Computed values

crystal  symmetry  functional  result
Cs3InBi2  Ibam  r2SCAN+rVV10  volume of the unit cell (24 atoms) 1158 Å³
Li6InAuS4  R-3  PET-OMat-S (machine-learned potential)  volume of the unit cell (hexagonal axes, Z = 3) 684.7 Å³
BaNi2In  P63/mmc  DFT-r2SCAN  volume of the unit cell 186.7 Å³; number of formula units Z 2; volume per atom 23.34 Å³
3R-MoS2  R3m  MACE-MPA-0+D3(BJ) (machine-learned potential)  volume of the unit cell (hexagonal axes, Z = 3) 157.6 Å³; volume per atom 17.51 Å³